First-principles data

compound & symmetry & method & volume of the conventional unit cell [Å³] & number of formula units Z \\
\hline
KNa$_3$C$_4$N$_4$ & Pm, No. 6 & LDA & 322.2 & 1 \\